## Co<sub>9</sub>B<sub>2</sub>Ge<sub>4</sub> [I-42m, no. 121]
SevenNet-0 (machine-learned potential) results
heat of formation: -0.3 eV atom⁻¹

## Cs<sub>5</sub>Sb<sub>2</sub>I<sub>2</sub> [Cmce, no. 64]
r2SCAN+rVV10 results
heat of formation: -1.1 eV atom⁻¹

## Y2WO4(TeO3)2 [C2/c]
r²SCAN results
heat of formation: -2.4 eV atom⁻¹

## Sc<sub>3</sub>Zr<sub>2</sub>N<sub>5</sub> [C2/m, no. 12]
r²SCAN results
heat of formation: -2.1 eV atom⁻¹